compound & symmetry & method & bulk modulus B$_0$ [GPa] \\
\hline
Fe$_6$NiRh$_4$Ga & P4/mmm & r²SCAN & 204 \\
BaTe2 & I4/mcm & r2SCAN+rVV10 & 33 \\